First-principles data

formula & space group & system & method & result \\
\hline
orthorhombic zirconium niobium molybdenum nitride ZrNb3MoN5 & Imm2 & - & PET-OMat-S (machine-learned potential) & lowest optical-branch frequency at the BZ center (negative for an imaginary mode) -170.5 1/cm \\
cubic CuNiCo4 intermetallic & F-43m & on the lattice of TiNiCo4 & MACE-MPA-0 (machine-learned potential) & lowest optical-branch frequency at the BZ center (negative for an imaginary mode) -47.89 1/cm \\
montroydite (HgO) & Pnma & +2% biaxial strain in the (001) plane & rVV10 & lowest optical-branch frequency at the BZ center (negative for an imaginary mode) 36.94 1/cm \\
orthorhombic OsAu5 intermetallic & Cmmm & - & HSE06 & lowest optical-branch frequency at the BZ center (negative for an imaginary mode) 66.02 1/cm \\
Sc5Y3N8 & R-3m & - & PET-MAD-S 1.6 (machine-learned potential) & lowest optical-branch frequency at the BZ center (negative for an imaginary mode) 74.73 1/cm; lattice thermal conductivity (κxx + κyy + κzz)/3 at 300 K 11.39 W m-1 K-1; in-plane (⊥ c) lattice thermal conductivity at 300 K 12.10 W m-1 K-1; lattice thermal conductivity parallel to c (300 K) 9.983 W m-1 K-1; average κL at 300 K (isotopically pure) 11.39 W m-1 K-1 \\
hexagonal lithium nitride Li3N & P6/mmm & +1% biaxial strain in the (0001) plane & AM05 & lowest optical-branch frequency at the BZ center (negative for an imaginary mode) -61.70 1/cm \\
rhombohedral cesium rubidium copper antimonide Cs3Rb2CuSb2 & R-3m & +1.5% shear strain between [0001] and [11-20] & r2SCAN & lowest optical-branch frequency at the BZ center (negative for an imaginary mode) 32.24 1/cm; average ε∞ 6.066; n∞ (orientational average) 2.463 \\
cubic calcium indium oxide Ca3InO & Pm-3m & - & HSE06 & lowest optical-branch frequency at the BZ center (negative for an imaginary mode) 107.8 1/cm \\